{"formula": "radium strontium oxide (Ra₄SrO₅)", "sg": "I4/m, no. 87", "case": "in the unit cell of Ba₄SrO₅", "xc": "r2SCAN meta-GGA", "lowest optical-branch frequency at the BZ center (negative for an imaginary mode) [cm⁻¹]": 60.59, "mean clamped-ion dielectric constant": 4.029, "polarization-averaged long-wavelength refractive index": 2.007, "optical anisotropy Δn (ne − no)": 0.018}
{"formula": "ordered Hf₀.₂₅Zr₀.₇₅Se₂", "sg": "R3̄m, no. 166", "xc": "r2SCAN+rVV10 shifted to the HSE06 gap", "computed excess of the optical onset over the energy gap [eV]": 0.90, "photon energy at which the direct absorption coefficient reaches 10 μm⁻¹ [eV]": 1.96, "direct optical absorption coefficient α at λ = 589 nm [per μm]": 14, "photovoltaic efficiency limit of a 0.5 μm film from direct optical transitions [%]": 13.9}
{"formula": "calcium vanadium oxide (CaV₂O₆)", "sg": "C2/m, no. 12", "case": "free carriers (electrons)", "xc": "HSE06+SOC", "maximum PF/τ at room temperature [×10¹⁰ W/(m K² s)]": 37, "maximum PF/τ at 600 K [×10¹⁰ W/(m K² s)]": 47, "maximum PF/τ at 900 K [×10¹⁰ W/(m K² s)]": 43}
{"formula": "In₂Au₄AsBi", "sg": "Fmmm, no. 69", "case": "in the unit cell of In₂Au₄SbBi", "xc": "r2SCAN meta-GGA", "lowest optical-branch frequency at the BZ center (negative for an imaginary mode) [cm⁻¹]": 20.29}
{"formula": "silver copper niobium selenide (AgCu₂NbSe₄)", "sg": "P4̄2m, no. 111", "xc": "r2SCAN+rVV10", "volume per atom [Å³ per atom]": 24.1}
{"formula": "magnesium manganese oxide (MgMn₂O₄)", "sg": "P2₁, no. 4", "xc": "r2SCAN+U", "energy above the convex hull [meV/atom]": 39, "crystallographic density Dx [g cm⁻³]": 4.72}
{"formula": "C₂₄H₂₄MnN₆O₁₀", "sg": "P1̄, no. 2", "xc": "r2SCAN+rVV10", "C–C nearest-neighbor distance [angstrom]": 1.38, "closest Mn–O contact distance [angstrom]": 2.19}
{"formula": "Fm3̄m Co₂FeAl(111) deposited on P3̄m1 La₂O₃(0001)", "xc": "r2SCAN+rVV10", "remark": "this method failed a lab check: work of separation", "work per unit area to separate the interface into two free surfaces [J m⁻²]": 2.24}